Calculated properties

We ran r²SCAN on CuSb$_3$(PO$_4$)$_6$ in R3, rhombohedral and found that its hull distance is 0.0 meV/atom, its cohesive energy is 4.89 eV per atom, its density is 3.80 g/cm^3 and its E$_{form}$ (SOC) is -1.946 eV per atom.